First-principles data

K2UCl5 (Pnma, orthorhombic) by r2SCAN+U shifted to the HSE06 gap → refractive index at long wavelengths 1.74, electronic permittivity 3.02, refractive index at 589 nm 1.78, birefringence at long wavelengths 0.020, birefringence at 589 nm 0.029, Abbe number 24
Sc$_{3}$In$_{2}$Se$_{6}$ (C2/m), (010) facet, t$_{film}$ = 5.8 Å by r²SCAN → work function 5.1 eV
Mo$_{2}$B$_{3}$ (Cmcm), (010) facet, Mo termination above B by r²SCAN → work function 4.2 eV
double perovskite Ba2ScTaO6 (Fm-3m) by r²SCAN → shear modulus 103 GPa, Young's modulus 255 GPa, Poisson ratio 0.24, density 7.09 g/cm³, hydrostatic bulk modulus 163 GPa, universal anisotropy index 0.00
Ca$_{2}$Pd$_{3}$Ga$_{4}$Al (P$\bar{4}$m2) by r²SCAN → mean Bader basin volume (Ca) 14.0 Å³, mean Bader basin volume (Pd) 24.0 Å³, mean Bader basin volume (Ga) 19.2 Å³, mean Bader basin volume (Al) 12.1 Å³
Y$_{3}$Ag$_{3}$HfTe$_{8}$ (R$\bar{3}$m) by r2SCAN+rVV10 → distance to the next valence band 0.00 eV
AuGeTe4 (C2/m), -1.2% biaxial strain in the (010) plane by MACE-MPA-0 (machine-learned potential) → lowest optical phonon at the zone centre (negative if imaginary) -37.99 cm⁻¹
Li$_{2}$Ga (Cmcm) by r²SCAN → field gradient Vzz (Ga) 3.37 ×10²¹ V/m², field gradient's asymmetry (Ga) 0.73, quadrupole coupling size (Ga) 13.9 MHz, highest NQR line (Ga) 7.57 MHz
low-BaSi$_{2}$O$_{5}$, at 300 kelvin by r²SCAN → cubic forces at classical thermal displacements percent of harmonic 14, four phonon percent of heat carrying phonons scattering 13, tunnelling percent of conductivity 14
HfW$_{7}$Si$_{16}$O$_{48}$ (C2) by r2SCAN+U (remark: the magnetic order is undecided) → net moment 0.2 μB/atom
zinc blende Si$_{0.5}$Ge$_{0.5}$ (F$\bar{4}$3m), fluorine–gallium complex (F$_\text{i}$–Ga$_\text{Si}$), alloy in an ordered configuration by r²SCAN (remark: Ga_Si–F_i(0) can rearrange into a lower defect; Ga_Si–F_i can rearrange into a lower defect; F_i(+1) can rearrange into a lower defect; F_i can rearrange into a lower defect) → binding energy (positive if they attract) (Ga_Si(-1) + F_i(+1) → Ga_Si–F_i(0)) 0.43 eV
AgCuF$_{3}$ (Pnma), (001) facet, t$_{film}$ = 5.5 Å by r²SCAN (remark: doubtful) → largest spin moment on one atom 0.771 μB
KPS2 (P-3m1) by revPBE0 → theoretical smallest direct gap 2.657 eV, median energy of the optical transitions 4.691 eV
RbTbZnTe$_{3}$ (Cmcm) by r2SCAN+rVV10 (remark: 4f levels left out) → theoretical least direct gap 1.67 eV, theoretical band gap with spin-orbit coupling 1.45 eV, theoretical least direct gap with spin-orbit coupling 1.45 eV
Ba3Y2O6 (I4/mmm), electrons by r2SCAN + SOC → Seebeck coefficient at 600 K (doping 1e+18 per cm³) -617 μV/K, Seebeck coefficient at 600 K (doping 1e+19 per cm³) -419 μV/K, Seebeck coefficient at 600 K (doping 1e+20 per cm³) -221 μV/K, Seebeck coefficient at 600 K (doping 1e+21 per cm³) -50 μV/K
EuScAs (I4/mmm) by r²SCAN → unscreened plasma energy of free electrons 1.92 eV, least unscreened plasma energy over polarisations 1.45 eV, lowest plasmon 13.98 eV, sunlight absorbed by an opaque piece 64 %, daylight through a 10 nm film 48 %, width of hyperbolic range 0.00 eV
Li$_{2}$ThAs$_{2}$ (P$\bar{3}$m1) by PET-OMat-S (machine-learned potential) → shear modulus (Hill average) 35.03 GPa, Young's modulus (Hill average) 85.70 GPa, elastic constant C11 109.3 GPa, elastic constant C12 23.09 GPa, elastic constant C13 28.88 GPa, elastic constant C33 85.71 GPa
Mn$_{3}$WO$_{6}$ (R$\bar{3}$), (01$\bar{1}$2) facet by r2SCAN+U → surface energy 0.9 J/m2
C$_{10}$H$_{6}$BrNO$_{2}$ (P$\bar{1}$) by r2SCAN+rVV10 → energy of formation 0.1 eV/atom
C$_{13}$H$_{12}$N$_{4}$O (P2$_{1}$) by r2SCAN+rVV10 → electron mass (along a) 3.5 m_e, electron mass (along b) 8.5 m_e, electron mass (normal to the ab plane) 37 m_e
Ag$_{0.5}$K$_{0.5}$NbO$_{3}$/KSb$_{0.75}$Nb$_{0.25}$O$_{3}$ heterostructure on SrTiO$_{3}$(001) by a dielectric-dependent hybrid + SOC → hole barrier from the first layer into the second 0.995 eV, theoretical first layer's gap 2.59 eV, theoretical second layer's gap 3.64 eV
CVMo (P$\bar{3}$m1), superlattice period 4 + 4 by r²SCAN → volume 12 Å³/atom
LiCd$_{2}$GaS$_{4}$ (I$\bar{4}$2m), fixed LiZn$_{2}$GaS$_{4}$ cell by SG4 → theoretical band gap 2.3 eV
RbNaMgP2O7 (Cmc21) by r²SCAN (remark: has imaginary modes) → electronic permittivity 2.18, refractive index 1.48, birefringence 0.018, reflectance below the gap 0.037, electronic polarisability 12.5 Å³ per formula unit, highest polar longitudinal frequency 1246 cm-1